Simulation summary

Al3CoTi2 [P4/mmm] by GGA-PBEsol (remark: without LO-TO splitting) => highest Γ-point phonon frequency 368 1/cm